At the r2SCAN level, B4NiTm in Pbam, #55 shows an elastic modulus c11 of 494 GPa, an elastic modulus c12 of 117 GPa, an elastic modulus c13 of 80.5 GPa, an elastic modulus c22 of 502 GPa, an elastic modulus c23 of 84.9 GPa and an elastic modulus c33 of 370 GPa.

At the r²SCAN+rVV10 with HSE06 band edges level, Tl(0001) on Sc2Si2O7(110) (thortveitite structure) shows a φBn of 1.54 eV.

At the r2SCAN level, ScGe2 in Cmcm shows an E_form of -0.57 eV per atom.

According to r²SCAN+rVV10, Ag4Ba2Bi3Sn in P-4m2, #115 has a reflectance (λ = 450 nm) of 44 %, a reflectance (λ = 550 nm) of 43 %, a reflectance (λ = 633 nm) of 39 % and a reflectance (λ = 650 nm) of 38 %.

According to r2SCAN, the (0001) surface of Al2Si2Sr in P-3m1, #164 (terminated by Al over Si) has an isotropic surface stress f (tensile positive) of 0.1 N/m.

At the r2SCAN level, La2Ir5Cu5 in Pmmm shows a N(EF) including spin-orbit coupling of 0.57 per eV per atom and a spin-orbit-corrected cohesive energy E_coh of 5.31 eV per atom.

According to r2SCAN, the (101) surface of Ti4GeSi7 in I212121 (ending in Ti over Si, Si, Ti, Si, Si, Ti, Si, Si, Ti, Si, Si, Ti, Si, Si, Ti and Si and, on the other side, ending in Ge over Si) has a mean surface excess energy per unit area of 1.93 J/m² and a mean tensile surface stress averaged over in-plane directions of 0.8 N/m.

At the r2SCAN level, C2Hf3Sb2Ti in P3m1, #156 shows a ρλ along the worst axis of 22.0 ×10⁻¹⁶ Ω m².

At the r2SCAN level, orthorhombic LaO14P5 shows an E_form of -2.54 eV per atom.

At the r2SCAN level, the (10-10) surface of ω-Zr (terminated by half a plane of Zr over Zr) shows an isotropic surface stress f (tensile positive) of 1.4 N/m.

At the r2SCAN level, Al5In3O12 in Ia-3d, #230 (at 600 K) shows a cubic-to-harmonic force ratio in percent at classical thermal displacements of 18, a percent 4-phonon contribution to τ⁻¹ of heat-carrying phonons of 17 and a Wigner coherence term as a percentage of total κL of 65.

According to r²SCAN+D4, CuTe in P-3m1 has a bulk modulus B0 of 31 GPa.